Task: estimate the GGA-PBEsol result for Al₂RbKS₄ (Pm).
Answer: cell volume per atom 30.0 Å³ per atom